Simulation summary

Calculations on SrGeRuO5 (C2/c) (at 600 K) with r²SCAN yield a median free path (heat carriers) of 9.5 nm, a median speed (heat carriers) of 2.9 km/s and a median lifetime (heat carriers) of 2.7 ps.
Calculations on BaTe2 (I4/mcm) (at 300 K) with r2SCAN+rVV10 yield a median free path (heat carriers) of 9.9 nm, a median speed (heat carriers) of 1.6 km/s and a median lifetime (heat carriers) of 7.5 ps.
Calculations on SrCa2SbN (P4/mmm) (at 300 K) with r²SCAN yield a median free path (heat carriers) of 8.7 nm, a median speed (heat carriers) of 2.6 km/s and a median lifetime (heat carriers) of 5.1 ps.
Calculations on ZnCoON (P4/nmm) (at 300 K) with r²SCAN yield a median free path (heat carriers) of 86 nm, a median speed (heat carriers) of 2.8 km/s and a median lifetime (heat carriers) of 20 ps.
With r2SCAN+U, we obtain for RbCrV2O7 (P2/c) (at 600 K) a median free path (heat carriers) of 6.4 nm, a median speed (heat carriers) of 2.5 km/s and a median lifetime (heat carriers) of 3.0 ps.
Calculations on Ag2Sc2TiS6 (P-31m) (at 300 K) with r²SCAN yield a median free path (heat carriers) of 1.8 nm, a median speed (heat carriers) of 2.4 km/s and a median lifetime (heat carriers) of 0.70 ps.
Calculations on Cs2ThF6 (Immm) (at 300 K) with r²SCAN yield a median free path (heat carriers) of 13 nm, a median speed (heat carriers) of 1.8 km/s and a median lifetime (heat carriers) of 7.0 ps.
Calculations on Dy3WO6(BO3) (P6_3) (at 600 K) with r²SCAN yield a median free path (heat carriers) of 11 nm, a median speed (heat carriers) of 2.6 km/s and a median lifetime (heat carriers) of 3.5 ps.
Calculations on BeP2 (beryllium diphosphide) (P2_1/c) (at 300 K) with r²SCAN yield a median free path (heat carriers) of 470 nm, a median speed (heat carriers) of 4.6 km/s and a median lifetime (heat carriers) of 93 ps.
Calculations on Li3RuO4 (P2/c) (at 300 K) with r²SCAN yield a median free path (heat carriers) of 20 nm, a median speed (heat carriers) of 3.9 km/s and a median lifetime (heat carriers) of 4.2 ps.
With r2SCAN+U, we obtain for SrLaMo2O8 (I-4) (at 600 K) a median free path (heat carriers) of 10 nm, a median speed (heat carriers) of 2.6 km/s and a median lifetime (heat carriers) of 3.0 ps.
With r2SCAN+rVV10, we obtain for BiIn2Se4I (Pnma) (at 300 K) a median free path (heat carriers) of 11 nm, a median speed (heat carriers) of 1.2 km/s and a median lifetime (heat carriers) of 9.8 ps.
Calculations on K3AuSn4 (Pmmn) (at 300 K) with r²SCAN yield a median free path (heat carriers) of 15 nm, a median speed (heat carriers) of 1.5 km/s and a median lifetime (heat carriers) of 9.7 ps.
Calculations on L10 NiPt (P4/mmm) (at 300 K) with r²SCAN yield a median free path (heat carriers) of 13 nm, a median speed (heat carriers) of 2.1 km/s and a median lifetime (heat carriers) of 6.1 ps.
Calculations on Ni2PdO4 (Cmmm) (at 300 K) with r2SCAN+U yield a median free path (heat carriers) of 50 nm, a median speed (heat carriers) of 3.3 km/s and a median lifetime (heat carriers) of 14 ps.
Calculations on Rb2TeSe2 (Cmc2_1) (at 300 K) with r2SCAN+rVV10 yield a median free path (heat carriers) of 9.4 nm, a median speed (heat carriers) of 1.5 km/s and a median lifetime (heat carriers) of 5.7 ps.
With r²SCAN, we obtain for BaB2S4 (Cc) (at 300 K) a median free path (heat carriers) of 14 nm, a median speed (heat carriers) of 2.2 km/s and a median lifetime (heat carriers) of 6.8 ps.
With r²SCAN, we obtain for BaLaBS4 (P2_1/m) (at 300 K) a median free path (heat carriers) of 14 nm, a median speed (heat carriers) of 2.3 km/s and a median lifetime (heat carriers) of 5.9 ps.
With r²SCAN, we obtain for ceria (CeO2) (Fm-3m) (at 300 K) a median free path (heat carriers) of 9.2 nm, a median speed (heat carriers) of 3.8 km/s and a median lifetime (heat carriers) of 3.5 ps.
With r²SCAN, we obtain for BaV2SiO8 (P-3) (at 600 K) a median free path (heat carriers) of 1.2 nm, a median speed (heat carriers) of 2.6 km/s and a median lifetime (heat carriers) of 0.47 ps.
With r²SCAN, we obtain for SrCaZnAsP (Cmc2_1) (at 300 K) a median free path (heat carriers) of 33 nm, a median speed (heat carriers) of 2.5 km/s and a median lifetime (heat carriers) of 11 ps.
Calculations on SrCa5Te6 (C2/m) (at 600 K) with r2SCAN+rVV10 yield a median free path (heat carriers) of 24 nm, a median speed (heat carriers) of 2.0 km/s and a median lifetime (heat carriers) of 11 ps.
Calculations on Zn2Sn3O8 (C2/m) (at 600 K) with r²SCAN yield a median free path (heat carriers) of 68 nm, a median speed (heat carriers) of 3.2 km/s and a median lifetime (heat carriers) of 18 ps.
Calculations on Ho2Cu(SO4)2(TeO3)2 (P-1) (at 600 K) with r²SCAN yield a median free path (heat carriers) of 8.1 nm, a median speed (heat carriers) of 2.3 km/s and a median lifetime (heat carriers) of 3.2 ps.